crystal	symmetry	case	method	remark	result
Sr3Np2PuN6	C2/m, no. 12	-	r²SCAN	-	volume 16.5 Å³ per atom
VNi9Zn2	P4/mmm	-	r²SCAN	-	mean Bader basin volume (V) 8.9 Å³; mean Bader basin volume (Ni) 11.3 Å³; mean Bader basin volume (Zn) 10.5 Å³
In4AsP3	I-42m	temperature: 300	r2SCAN+rVV10	-	lattice thermal conductivity in its best direction at 300 K by the Boltzmann equation in r2SCAN 40.27 W/(m K); mean lattice thermal conductivity with one isotope of each element at 300 K by the Boltzmann equation in r2SCAN 40.10 W/(m K); share of the heat-carrying phonons' scattering that is by four-phonon collisions at 300 K by the Boltzmann equation in r2SCAN 28.1 %; free path beyond which half of the heat is carried at 300 K by the Boltzmann equation in r2SCAN 829.5 nm; lattice thermal conductivity along a at 300 K by the Boltzmann equation in r2SCAN 40.27 W/(m K); lattice thermal conductivity along b at 300 K by the Boltzmann equation in r2SCAN 40.27 W/(m K)
NiPdB	P4/mbm, no. 127	periodic 1/1 multilayer	HSE	-	volume 10.2 Å³ per atom
Na2MgHfTe4	P2/m	-	r²SCAN	-	density 5.451 g/cm³; mean distance to the nearest neighbour 2.985 Å; lattice constant a 7.370 Å; lattice constant b 4.215 Å; lattice constant c 7.831 Å; β of the conventional cell 108.1 °
zirconium orthosilicate	I4_1/amd, no. 141	H_i–Va_Si pair	r²SCAN	-	metastable transition level above valence band (-1/-2) 1.33 eV; metastable transition level above valence band (-2/-3) 1.61 eV
crystalline HfTa on amorphous Al2O3 with 2 O/nm² between them	-	-	r2SCAN with HSE06 band edges	a learned potential made the glass; doubtful	hole barrier 4.766 eV
Cu2Mg3(AsO4)3	C2/c, no. 15	-	HSE	-	computed least direct gap 2.51 eV
Sr2CuF7	C2/c	-	r²SCAN	-	energy above hull 77 meV/atom; cohesive energy 4.50 eV/atom; density 4.08 g/cm³
zinc polonide	F-43m, no. 216	(110) facet	the study of adsorption in HSE06+D4 (starting from r2SCAN's structures)	-	adsorption energy of O by HSE06+D4 2.05 eV; adsorption energy of S by HSE06+D4 0.34 eV; adsorption energy of O less that of S by HSE06+D4 1.708 eV
BaSnBi2	-	(001) film, about 9 Å thick (on the ordered crystal's own axes), with Sb for the outermost Bi	r²SCAN	-	density of states within about 0.2 eV of the Fermi level 0.334 states/eV per atom
AgNbO3/Ca0.5Ba0.5TiO3 heterostructure, strained to AgNbO3 (001)	-	-	a dielectric-dependent hybrid+SOC	-	hole barrier from the first layer into the second 0.545 eV; computed first layer's gap 2.263 eV; computed second layer's gap 3.378 eV
Hf3PdAu2Al3	P-62m, no. 189	-	r²SCAN	-	mean interband ε2 from 800 to 2500 nm 31
TaW2MoB4	Pmm2, no. 25	-	r²SCAN	-	electrons per atom (filled shells, B 2p) 2.5; band centre from the Fermi level (filled shells, B 2p) -5.81 eV
amorphous Ta72W28 oxide	-	-	r2SCAN+rVV10	a learned potential made the glass	Cahill-Pohl minimum thermal conductivity at 300 K 0.65 W/(m K); Cahill-Pohl minimum thermal conductivity at high temperature 0.69 W/(m K); longitudinal speed of sound 3.53 km/s; transverse speed of sound 2.02 km/s
ordered Sr0.5Ca0.5LaSe2	P2/m, no. 10	-	r2SCAN+rVV10	-	interband ε2 (3 eV) 0.74; interband ε2 (5 eV) 7.2